First-principles data

formula, space group, system, functional, result
Eu2Co3O8, C2/m, -, hybrid DFT (HSE06), sizes of the largest moments within atomic spheres (Eu) 5.84 μB; sizes of the largest moments within atomic spheres (Co) 0.95 μB
C8H6EuNO8, P-1, -, r²SCAN+rVV10, field gradient Vzz (N) 4.72 ×10²¹ V/m²; field gradient's asymmetry (N) 0.18; quadrupole coupling size (N) 2.33 MHz; highest NQR line (N) 1.85 MHz
MgBe2Te3, Cc, -, DFT (r2SCAN), density 4.52 g/cm³; energy above competing phases 45 meV/atom; cohesive energy 3.31 eV/atom
SiC2N6H12F6, C2/m, -, r²SCAN+rVV10, energy above hull 0.0 meV/atom; cohesive energy 4.25 eV/atom; density 1.82 g/cm³
Mg6TiO8, Fm-3m, -, hybrid DFT (HSE06), electronic permittivity 3.21; refractive index 1.79; birefringence 0.000; reflectance below the gap 0.080; electronic polarisability 15.1 Å³ per formula unit
C8H7NO2S, P2_1/c, -, r²SCAN+rVV10, hole mass (at 2° from c) 2.3 m_e; hole mass (at 2° from the normal to the bc plane) 27 m_e; hole mass (along b) 28 m_e
TlCuHfSe3, Cmcm, -, DFT (r2SCAN), shear modulus 24.0 GPa; Young's modulus 60.4 GPa; Poisson ratio 0.26; density 7.91 g/cm³; hydrostatic bulk modulus 39.0 GPa; universal anisotropy index 1.6
orthorhombic SnF2, -, free carriers (electrons), HSE06 with spin–orbit coupling, Seebeck coefficient at 600 K (doping 1e+18 per cm³) -648 μV/K; Seebeck coefficient at 600 K (doping 1e+19 per cm³) -450 μV/K; Seebeck coefficient at 600 K (doping 1e+20 per cm³) -260 μV/K; Seebeck coefficient at 600 K (doping 1e+21 per cm³) -110 μV/K